According to r²SCAN, titanium niobate (No. 1) has a calculated least direct gap of 2.60 eV.
According to r2SCAN+rVV10, Zr2SiSe6 (P21/m) has a calculated least direct gap of 0.40 eV.